Simulation summary

We ran PBE+D3(BJ) on hexagonal AlB5P6 in P-6m2 and found that its cell volume (Z = 1) is 203.7 Å³. When cubic CuFe5Se8 in F-43m is calculated with r2SCAN meta-GGA (remark: doubtful: the cell isn't fully relaxed), the unit cell volume (Z = 4) is 1089 Å³ and the volume per atom is 19.44 Å³. When Hg3SeTe2 in Cc is calculated with DFT (PBEsol), the unit-cell volume is 783.5 Å³, the number of atoms in the cell is 24 and the volume per atom is 32.65 Å³. When tetragonal Cu2ZnZrS4 in I-42m is calculated with DFT (PBEsol), the conventional cell volume is 310.4 Å³ and the number of atoms in the cell is 16. We ran PBE+rVV10L on wurtzite boron phosphide in P63mc and found that its cell volume V is 46.75 Å³ and its number of formula units Z is 2. When rhombohedral HgCdTe2 in R-3m is calculated with DFT-LDA, the conventional cell volume (hexagonal axes) is 320.5 Å³ and the number of formula units Z is 3. When YSc5N6 in P-3m1 is calculated with DFT-LDA, the unit cell volume is 136.8 Å³, the number of formula units Z is 1 and the volume per atom is 11.40 Å³. When tetragonal Ca5AgZn2 in I4/mcm is calculated with r2SCAN meta-GGA, the cell volume is 938.2 Å³ and the number of formula units Z is 4. We ran r2SCAN meta-GGA on monoclinic La4Y5Sc2 in C2/m and found that its volume of the unit cell (Z = 2) is 738.1 Å³ and its volume per atom is 33.55 Å³. We ran DFT (PBEsol) on cubic InB3N4 in P-43m and found that its cell volume is 63.72 Å³ and its number of atoms in the cell is 8. We ran r2SCAN meta-GGA on Sr2Sb in I4/mmm and found that its volume of the unit cell (Z = 4) is 453.5 Å³. When orthorhombic copper dialuminide in Cmmm is calculated with DFT-LDA, the unit cell volume (Z = 4) is 166.1 Å³ and the volume per atom is 13.84 Å³. We ran PET-OMat-S (machine-learned potential) on alpha-tin in Fd-3m and found that its volume of the conventional unit cell is 294.6 Å³, its number of atoms in the cell is 8 and its volume per atom is 36.83 Å³. When orthorhombic NaAlS2 in Pmc21 is calculated with HSEsol, the volume of the unit cell (8 atoms) is 181.6 Å³. When orthorhombic CuZrTaSe5 in Cmc21 is calculated with r2SCAN+rVV10, the unit cell volume is 763.5 Å³ and the number of atoms in the cell is 32. When tetragonal La6AuZn in I4/mmm is calculated with r2SCAN meta-GGA, the volume of the unit cell is 521.6 Å³, the number of formula units Z is 2 and the volume per atom is 32.60 Å³. When monoclinic Cs3Mn2O4 in P21/c is calculated with r2SCAN+U, the unit cell volume (Z = 8) is 1554 Å³. When orthorhombic Ca2Zn3 in Immm is calculated with DFT-LDA, the volume of the conventional unit cell is 207.8 Å³ and the number of atoms in the cell is 10. We ran PET-OMAD-S (machine-learned potential) on trigonal InAlN2 in P3m1 and found that its cell volume is 51.68 Å³ and its number of formula units Z is 1. We ran HSE06 hybrid DFT on AgInSiSe4 in I-4 and found that its unit cell volume (14 atoms) is 367.6 Å³. When orthorhombic VTiSi4 in F222 is calculated with PET-OMat-S (machine-learned potential), the conventional cell volume (Z = 4) is 323.2 Å³ and the volume per atom is 13.46 Å³. When NiRhO2 in R-3m is calculated with r2SCAN+U, the conventional cell volume (hexagonal axes) is 128.6 Å³ and the number of formula units Z is 3. We ran DFT (PBEsol) on cubic Zr6PdSb in Pm-3 and found that its unit cell volume (8 atoms) is 163.8 Å³ and its volume per atom is 20.48 Å³. When trigonal GaAlN2 in P3m1 is calculated with CHGNet 0.3.0 (machine-learned potential), the unit cell volume is 133.8 Å³, the number of formula units Z is 3 and the volume per atom is 11.15 Å³.